Simulation summary

## Cs2Cu2TiGeO6 (space group #11)
r²SCAN+rVV10 results
unit cell volume: 471.1 Å³
number of atoms in the cell: 24

## GaAlInB5N8 (space group #6)
DFT-PBEsol results
cell volume (16 atoms): 131.4 Å³